{"compound": "CuRu2O6", "space_group": "#136", "method": "r²SCAN+U", "Drude plasma frequency [eV]": 1.48, "rms Fermi velocity ⟨v_F²⟩^(1/2) [×10⁵ m/s]": 1.64, "product of electrical resistivity ρ and carrier mean free path λ [×10⁻¹⁶ Ω m²]": 39.6, "min. plasma freq. [eV]": 0.88, "highest plasma frequency ω_p in any direction [eV]": 1.71, "ρλ product along the best axis [×10⁻¹⁶ Ω m²]": 30.3}
{"compound": "Hf3Zr3ZnBi2", "space_group": "#189", "method": "r2SCAN meta-GGA", "modulus of the zirconium nuclear quadrupole coupling e²Qq/h [MHz]": 32.8, "highest nuclear quadrupole resonance frequency of zirconium [MHz]": 9.35, "electric field gradient V_zz at Zn [×10²¹ V/m²]": -4.85, "zinc electric field gradient (EFG) asymmetry parameter": 0.00, "modulus of the zinc nuclear quadrupole coupling e²Qq/h [MHz]": 14.3, "highest nuclear quadrupole resonance frequency of zinc [MHz]": 4.29}
{"compound": "Sr2CaAuN", "space_group": "#123", "method": "r²SCAN+rVV10", "volume-normalised absorption cross-section of a small spherical particle in water over 400–700 nm [μm²/μm³]": 21, "volume-normalised absorption cross-section of a small spherical particle in water over 700–1350 nm [μm²/μm³]": 25}
{"compound": "RbCuO2 (110)", "space_group": "#63", "system": "Rb termination above 2 O, from the bulk band edges", "method": "r2SCAN meta-GGA", "surface electron affinity χ [eV]": 2.3}
{"compound": "K2FeGeTe4", "space_group": "#121", "system": "+1% uniaxial strain parallel to [001]", "method": "DFT (PBEsol)", "mean atomic volume [Å^3/atom]": 31}
{"compound": "Dy3NiGaSe7", "space_group": "#173", "method": "r2SCAN meta-GGA", "splitting between the top valence band and the next same-spin band [eV]": 0.00}
{"compound": "chalcopyrite copper gallium ditelluride", "method": "r²SCAN + SOC", "remark": "The undoped crystal's own electrons and holes change the coefficient by 10 μV/K or more up to 10¹⁹ per cm³ at 900 K, and the second set's often at heavier doping and lower temperature too. Those values hang on the gap, and on giving electrons and holes the same relaxation time. r2SCAN usually makes a gap too narrow. HSE06 gives these bands a gap of 1.18 eV", "σ/τ (undoped, 600 K) [×10¹⁸ per Ω m s]": 0.0072, "σ/τ (undoped, 900 K) [×10¹⁸ per Ω m s]": 0.12}
{"compound": "Ru4Al13 (001)", "space_group": "#12", "system": "a half layer of Al termination above Al and, on the other side, a half layer of Al termination above 4 Al", "method": "r2SCAN meta-GGA", "mean surface energy γ [J/m^2]": 1.72, "average tensile surface stress (τ_11 + τ_22)/2 [N/m]": 2.2}
{"compound": "BaSbO3", "space_group": "#148", "method": "DFT (PBEsol)", "formation enthalpy [eV/atom]": -2.1}
{"compound": "Ca2P2Se6", "space_group": "#148", "method": "r²SCAN+rVV10", "average self-force constant of Ca [N/m]": 80, "average self-force constant of P [N/m]": 301, "average self-force constant of Se [N/m]": 118}
{"compound": "YNiCuZn", "space_group": "#160", "method": "vdW-DF-C09", "calculated energy band gap [eV]": 0.0}
{"compound": "AgAuInBS4", "space_group": "#82", "method": "HSE06 hybrid DFT", "calculated energy band gap [eV]": 1.7}
{"compound": "Ba4In2F", "space_group": "#139", "method": "r2SCAN meta-GGA", "second-order elastic constant C11 [GPa]": 38.8, "second-order elastic constant C12 [GPa]": 18.3, "second-order elastic constant C13 [GPa]": 15.9, "second-order elastic constant C33 [GPa]": 33.9, "second-order elastic constant C44 [GPa]": 8.3, "second-order elastic constant C66 [GPa]": 16.4}
{"compound": "Nb2SiO7", "space_group": "#15", "method": "r²SCAN+rVV10", "theoretical density [g/cc]": 4.51, "formation energy ΔE_cp relative to the most competing phases [meV per atom]": 37, "atomization energy per atom [eV/atom]": 6.76}
{"compound": "IrCo2Si3", "space_group": "P4/mmm", "method": "DFT (PBEsol)", "lowest ω_opt(Γ) (< 0 if imaginary) [cm-1]": 60.02}
{"compound": "LiMgCdScTe4", "space_group": "C2", "method": "HSE06 hybrid DFT", "remark": "doubtful: it includes the strain energy of another functional's geometry", "mixing enthalpy with respect to I-42m LiCd2ScTe4 and I-42m LiMg2ScTe4 [meV per atom]": 0.135}
{"compound": "Cu3AsS4", "space_group": "#31", "system": "neutral vacancy on the As sublattice (VAs), As-rich", "method": "r2SCAN meta-GGA", "E_form [eV]": 2.6}
{"compound": "Na5Ca2Al(PO4)4", "space_group": "#9", "method": "r2SCAN meta-GGA", "compression modulus [GPa]": 58}
{"compound": "Fe6Si2B", "space_group": "P-62m", "system": "(10-10) surface", "method": "r2SCAN meta-GGA", "E_vac − E_F [eV]": 4.7}
{"compound": "cesium hexafluorotitanate(IV)", "space_group": "#225", "system": "electrons in the conduction band", "method": "HSE06 + SOC", "remark": "The electrons are so heavy that they may hop rather than move in bands, which the calculation assumes", "Seebeck coefficient S at T = 300 K and doping concentration 1e+18 cm⁻³ [μV/K]": -832, "Seebeck coefficient S at T = 300 K and doping concentration 1e+19 cm⁻³ [μV/K]": -634, "Seebeck coefficient S at T = 300 K and doping concentration 1e+20 cm⁻³ [μV/K]": -435, "Seebeck coefficient S at T = 300 K and doping concentration 1e+21 cm⁻³ [μV/K]": -236}
{"compound": "Mg3WO6", "space_group": "#148", "system": "Li substituting for Mg (LiMg)", "method": "r²SCAN with HSE06 band edges", "number of unpaired electrons in the +2 charge state": 1, "number of unpaired electrons in the +1 charge state": 0.00, "number of unpaired electrons in the 0 charge state": 1, "number of unpaired electrons in the -1 charge state": 0.00}
{"compound": "NbNiTeSe", "space_group": "#53", "method": "r²SCAN+rVV10", "Ni–Se nearest-neighbor distance [Å]": 2.40, "Ni–Te nearest-neighbor distance [Å]": 2.58, "Nb–Se nearest-neighbor distance [Å]": 2.62}
{"compound": "Bi2Al4O9", "space_group": "#55", "method": "r2SCAN meta-GGA", "m_h* (Fröhlich model) [m₀]": 2.3, "Fröhlich effective mass for electrons [m₀]": 0.61}
{"compound": "YIn", "space_group": "Cmcm", "method": "r2SCAN meta-GGA", "μ_0M_s [T]": 0.042, "spin polarization ratio at the Fermi level [%]": 34}
{"compound": "TaC", "space_group": "P-62m", "method": "PET-OMat-S (machine-learned potential)", "lowest ω_opt(Γ) (< 0 if imaginary) [cm-1]": 113.7}
{"compound": "AgAuSn2", "space_group": "#11", "method": "r2SCAN meta-GGA", "electric field gradient V_zz at Ag [×10²¹ V/m²]": 5.88}
{"compound": "KTlAsSe3", "space_group": "Pmmn", "method": "r²SCAN+rVV10", "mean atomic volume [Å^3/atom]": 31}
{"compound": "BaAl4O7", "space_group": "#31", "system": "K substituting for Ba (KBa)", "method": "DD-RSH-CAM", "remark": "further charges may be stable", "(−/0) CTL above the VBM [eV]": 2.63, "(−/0) CTL below the CBM [eV]": 5.75}
{"compound": "Ga4Sb4P5As3", "space_group": "#25", "method": "GAM", "remark": "doubtful: it relaxed to a cell whose proportions differ from the given one's by over 8%", "formation enthalpy [eV/atom]": 0.2}
{"compound": "ZnMnSiO4 (010)", "space_group": "#63", "system": "a half layer of O termination above Zn, from the bulk band edges", "method": "r²SCAN+U", "surface ionization potential [eV]": 6.9}
{"compound": "vanadium diarsenide", "space_group": "#12", "system": "p-type carriers", "method": "HSE06 + SOC", "Seebeck coefficient S at T = 300 K and doping concentration 1e+18 cm⁻³ [μV/K]": -22, "Seebeck coefficient S at T = 300 K and doping concentration 1e+19 cm⁻³ [μV/K]": -22, "Seebeck coefficient S at T = 300 K and doping concentration 1e+20 cm⁻³ [μV/K]": -12, "Seebeck coefficient S at T = 300 K and doping concentration 1e+21 cm⁻³ [μV/K]": 35}
{"compound": "film of tetragonal Sn (101) on monoclinic ZrTe3 (001), fit 2", "method": "r²SCAN+rVV10", "work of separation per unit area [J/m^2]": 0.654, "shortest interfacial contact distance [Å]": 3.06, "work function difference (Sn minus ZrTe3) [eV]": -0.822}